Calculated properties

According to r²SCAN, MnPdPt<sub>4</sub>As (space group P4/mmm) has a convex hull distance ΔE<sub>hull</sub> of 17 meV atom⁻¹, a cohesive energy of the solid of 5.14 eV atom⁻¹, an electronic density of states at the Fermi level N(E<sub>F</sub>) of 0.32 per eV per atom, an unrenormalised electronic heat capacity coefficient of 5.25 mJ/(mol K²), a calculated density of 15.32 g/cm³ and a spin-orbit-corrected formation energy per atom of -0.405 eV atom⁻¹. At the r²SCAN+rVV10 level, Ag2As2Se5 (space group C2/m) shows a convex hull distance ΔE<sub>hull</sub> of 96 meV atom⁻¹, a cohesive energy of the solid of 2.92 eV atom⁻¹, an electronic density of states at the Fermi level N(E<sub>F</sub>) of 0.36 per eV per atom, an unrenormalised electronic heat capacity coefficient of 7.56 mJ/(mol K²) and a calculated density of 5.52 g/cm³.